Within r²SCAN, YCo3Ga2 (No. 191) is found to have an isochoric heat capacity CV at T = 50 K of 38.4 J/(mol K), an isochoric heat capacity CV at T = 100 K of 94.2 J/(mol K), an isochoric heat capacity CV at T = 200 K of 131.4 J/(mol K), an isochoric heat capacity CV at T = 298 K of 141.0 J/(mol K), an isochoric heat capacity CV at T = 600 K of 147.6 J/(mol K) and an isochoric heat capacity CV at T = 1000 K of 148.8 J/(mol K).
RbVOF3 (No. 55) was studied in r²SCAN+U, where its isochoric heat capacity CV at T = 50 K equals 36.6 J/(mol K), its isochoric heat capacity CV at T = 100 K equals 70.8 J/(mol K), its isochoric heat capacity CV at T = 200 K equals 107.4 J/(mol K), its isochoric heat capacity CV at T = 298 K equals 124.2 J/(mol K), its isochoric heat capacity CV at T = 600 K equals 141.0 J/(mol K) and its isochoric heat capacity CV at T = 1000 K equals 146.4 J/(mol K).
Sr2ZnBiSb (No. 36) was studied in r²SCAN+rVV10, where its isochoric heat capacity CV at T = 50 K equals 66.5 J/(mol K), its isochoric heat capacity CV at T = 100 K equals 103.5 J/(mol K), its isochoric heat capacity CV at T = 200 K equals 118.5 J/(mol K), its isochoric heat capacity CV at T = 298 K equals 122.0 J/(mol K), its isochoric heat capacity CV at T = 600 K equals 124.0 J/(mol K) and its isochoric heat capacity CV at T = 1000 K equals 124.5 J/(mol K).
K2MoO4 (C2/m) was studied in r²SCAN, where its isochoric heat capacity CV at T = 50 K equals 46.9 J/(mol K), its isochoric heat capacity CV at T = 100 K equals 87.5 J/(mol K), its isochoric heat capacity CV at T = 200 K equals 122.5 J/(mol K), its isochoric heat capacity CV at T = 298 K equals 140.0 J/(mol K), its isochoric heat capacity CV at T = 600 K equals 161.7 J/(mol K) and its isochoric heat capacity CV at T = 1000 K equals 169.4 J/(mol K).
Within r²SCAN+U, UMoO5 (No. 54) is found to have an isochoric heat capacity CV at T = 50 K of 22.4 J/(mol K), an isochoric heat capacity CV at T = 100 K of 62.3 J/(mol K), an isochoric heat capacity CV at T = 200 K of 112.7 J/(mol K), an isochoric heat capacity CV at T = 298 K of 136.5 J/(mol K), an isochoric heat capacity CV at T = 600 K of 161.7 J/(mol K) and an isochoric heat capacity CV at T = 1000 K of 169.4 J/(mol K).
spinel MnCr2O4 was studied in r²SCAN+U, where its isochoric heat capacity CV at T = 50 K equals 9.8 J/(mol K), its isochoric heat capacity CV at T = 100 K equals 37.8 J/(mol K), its isochoric heat capacity CV at T = 200 K equals 94.5 J/(mol K), its isochoric heat capacity CV at T = 298 K equals 127.4 J/(mol K), its isochoric heat capacity CV at T = 600 K equals 160.3 J/(mol K) and its isochoric heat capacity CV at T = 1000 K equals 169.4 J/(mol K).
K3BiSe3 (No. 198) was studied in r²SCAN+rVV10, where its isochoric heat capacity CV at T = 50 K equals 88.9 J/(mol K), its isochoric heat capacity CV at T = 100 K equals 140.7 J/(mol K), its isochoric heat capacity CV at T = 200 K equals 164.5 J/(mol K), its isochoric heat capacity CV at T = 298 K equals 170.1 J/(mol K), its isochoric heat capacity CV at T = 600 K equals 173.6 J/(mol K) and its isochoric heat capacity CV at T = 1000 K equals 174.3 J/(mol K).
Within r²SCAN, Ti2GeSi (No. 11) is found to have an isochoric heat capacity CV at T = 50 K of 10.8 J/(mol K), an isochoric heat capacity CV at T = 100 K of 40.8 J/(mol K), an isochoric heat capacity CV at T = 200 K of 75.2 J/(mol K), an isochoric heat capacity CV at T = 298 K of 87.2 J/(mol K), an isochoric heat capacity CV at T = 600 K of 96.4 J/(mol K) and an isochoric heat capacity CV at T = 1000 K of 98.4 J/(mol K).
Within r²SCAN, Ba4Ga2O7 (No. 14) is found to have an isochoric heat capacity CV at T = 50 K of 84 J/(mol K), an isochoric heat capacity CV at T = 100 K of 165 J/(mol K), an isochoric heat capacity CV at T = 200 K of 242 J/(mol K), an isochoric heat capacity CV at T = 298 K of 276 J/(mol K), an isochoric heat capacity CV at T = 600 K of 309 J/(mol K) and an isochoric heat capacity CV at T = 1000 K of 318 J/(mol K).
Within r²SCAN+rVV10, GaCrSe3 (No. 36) is found to have an isochoric heat capacity CV at T = 50 K of 34.5 J/(mol K), an isochoric heat capacity CV at T = 100 K of 76.0 J/(mol K), an isochoric heat capacity CV at T = 200 K of 108.0 J/(mol K), an isochoric heat capacity CV at T = 298 K of 116.5 J/(mol K), an isochoric heat capacity CV at T = 600 K of 122.5 J/(mol K) and an isochoric heat capacity CV at T = 1000 K of 124.0 J/(mol K).
BaMg5Si3 (No. 63) was studied in r²SCAN, where its isochoric heat capacity CV at T = 50 K equals 48.6 J/(mol K), its isochoric heat capacity CV at T = 100 K equals 118.8 J/(mol K), its isochoric heat capacity CV at T = 200 K equals 184.5 J/(mol K), its isochoric heat capacity CV at T = 298 K equals 204.3 J/(mol K), its isochoric heat capacity CV at T = 600 K equals 219.6 J/(mol K) and its isochoric heat capacity CV at T = 1000 K equals 222.3 J/(mol K).
Within r²SCAN+U, Mg2NiO4 (Imma) is found to have an isochoric heat capacity CV at T = 50 K of 6.3 J/(mol K), an isochoric heat capacity CV at T = 100 K of 29.4 J/(mol K), an isochoric heat capacity CV at T = 200 K of 86.8 J/(mol K), an isochoric heat capacity CV at T = 298 K of 121.8 J/(mol K), an isochoric heat capacity CV at T = 600 K of 158.2 J/(mol K) and an isochoric heat capacity CV at T = 1000 K of 168.7 J/(mol K).
Zr2O(AsO4)2 (No. 64) was studied in r²SCAN, where its isochoric heat capacity CV at T = 50 K equals 36 J/(mol K), its isochoric heat capacity CV at T = 100 K equals 105 J/(mol K), its isochoric heat capacity CV at T = 200 K equals 191 J/(mol K), its isochoric heat capacity CV at T = 298 K equals 237 J/(mol K), its isochoric heat capacity CV at T = 600 K equals 292 J/(mol K) and its isochoric heat capacity CV at T = 1000 K equals 312 J/(mol K).
Within r²SCAN, Ba3Sc2O5Te (P4/mmm) is found to have an isochoric heat capacity CV at T = 50 K of 68 J/(mol K), an isochoric heat capacity CV at T = 100 K of 135 J/(mol K), an isochoric heat capacity CV at T = 200 K of 208 J/(mol K), an isochoric heat capacity CV at T = 298 K of 238 J/(mol K), an isochoric heat capacity CV at T = 600 K of 264 J/(mol K) and an isochoric heat capacity CV at T = 1000 K of 271 J/(mol K).
Within r²SCAN+rVV10, Ba2GeSe4 (No. 11) is found to have an isochoric heat capacity CV at T = 50 K of 86.1 J/(mol K), an isochoric heat capacity CV at T = 100 K of 133.0 J/(mol K), an isochoric heat capacity CV at T = 200 K of 160.3 J/(mol K), an isochoric heat capacity CV at T = 298 K of 168.0 J/(mol K), an isochoric heat capacity CV at T = 600 K of 172.9 J/(mol K) and an isochoric heat capacity CV at T = 1000 K of 174.3 J/(mol K).
Within r²SCAN+rVV10, Cd2TeSe (P-4m2) is found to have an isochoric heat capacity CV at T = 50 K of 48.8 J/(mol K), an isochoric heat capacity CV at T = 100 K of 78.4 J/(mol K), an isochoric heat capacity CV at T = 200 K of 93.6 J/(mol K), an isochoric heat capacity CV at T = 298 K of 96.8 J/(mol K), an isochoric heat capacity CV at T = 600 K of 99.2 J/(mol K) and an isochoric heat capacity CV at T = 1000 K of 99.6 J/(mol K).
Within r²SCAN, KCu3S2 (No. 12) is found to have an isochoric heat capacity CV at T = 50 K of 57.0 J/(mol K), an isochoric heat capacity CV at T = 100 K of 100.8 J/(mol K), an isochoric heat capacity CV at T = 200 K of 132.6 J/(mol K), an isochoric heat capacity CV at T = 298 K of 141.0 J/(mol K), an isochoric heat capacity CV at T = 600 K of 147.6 J/(mol K) and an isochoric heat capacity CV at T = 1000 K of 148.8 J/(mol K).
As measured, MgSO4·H2O (C2/c) has a heat capacity of 33 cal/(mol K) for MgSO4(H2O) (282 K). Within r²SCAN, MgSO4·H2O (C2/c) is found to have an isochoric heat capacity CV at T = 50 K of 16.2 J/(mol K), an isochoric heat capacity CV at T = 100 K of 47.7 J/(mol K), an isochoric heat capacity CV at T = 200 K of 93.6 J/(mol K), an isochoric heat capacity CV at T = 298 K of 124.2 J/(mol K), an isochoric heat capacity CV at T = 600 K of 171.9 J/(mol K) and an isochoric heat capacity CV at T = 1000 K of 195.3 J/(mol K).
ScGeSbO6 (No. 102) was studied in r²SCAN, where its isochoric heat capacity CV at T = 50 K equals 12.6 J/(mol K), its isochoric heat capacity CV at T = 100 K equals 51.3 J/(mol K), its isochoric heat capacity CV at T = 200 K equals 120.6 J/(mol K), its isochoric heat capacity CV at T = 298 K equals 161.1 J/(mol K), its isochoric heat capacity CV at T = 600 K equals 204.3 J/(mol K) and its isochoric heat capacity CV at T = 1000 K equals 216.9 J/(mol K).
Within r²SCAN, Sb2(PO4)3 (No. 148) is found to have an isochoric heat capacity CV at T = 50 K of 48 J/(mol K), an isochoric heat capacity CV at T = 100 K of 116 J/(mol K), an isochoric heat capacity CV at T = 200 K of 214 J/(mol K), an isochoric heat capacity CV at T = 298 K of 277 J/(mol K), an isochoric heat capacity CV at T = 600 K of 366 J/(mol K) and an isochoric heat capacity CV at T = 1000 K of 400 J/(mol K).
Within r²SCAN, LuBiO3 (No. 62) is found to have an isochoric heat capacity CV at T = 50 K of 27.5 J/(mol K), an isochoric heat capacity CV at T = 100 K of 56.5 J/(mol K), an isochoric heat capacity CV at T = 200 K of 90.5 J/(mol K), an isochoric heat capacity CV at T = 298 K of 106.0 J/(mol K), an isochoric heat capacity CV at T = 600 K of 119.5 J/(mol K) and an isochoric heat capacity CV at T = 1000 K of 122.5 J/(mol K).
Within r²SCAN+rVV10, SnSiO3 (No. 148) is found to have an isochoric heat capacity CV at T = 50 K of 11.5 J/(mol K), an isochoric heat capacity CV at T = 100 K of 29.0 J/(mol K), an isochoric heat capacity CV at T = 200 K of 60.5 J/(mol K), an isochoric heat capacity CV at T = 298 K of 83.0 J/(mol K), an isochoric heat capacity CV at T = 600 K of 110.5 J/(mol K) and an isochoric heat capacity CV at T = 1000 K of 119.5 J/(mol K).
Within r²SCAN, RbCr5S8 (C2/m) is found to have an isochoric heat capacity CV at T = 50 K of 53 J/(mol K), an isochoric heat capacity CV at T = 100 K of 153 J/(mol K), an isochoric heat capacity CV at T = 200 K of 270 J/(mol K), an isochoric heat capacity CV at T = 298 K of 309 J/(mol K), an isochoric heat capacity CV at T = 600 K of 339 J/(mol K) and an isochoric heat capacity CV at T = 1000 K of 346 J/(mol K).
Np(P2S6)2 (I41/a) was studied in r²SCAN, where its isochoric heat capacity CV at T = 50 K equals 104 J/(mol K), its isochoric heat capacity CV at T = 100 K equals 199 J/(mol K), its isochoric heat capacity CV at T = 200 K equals 306 J/(mol K), its isochoric heat capacity CV at T = 298 K equals 355 J/(mol K), its isochoric heat capacity CV at T = 600 K equals 403 J/(mol K) and its isochoric heat capacity CV at T = 1000 K equals 416 J/(mol K).